crystal	space group	functional	unit-cell volume (Z = 4) [Å³]
Cl3LiRa	I4/mcm	r²SCAN	487.6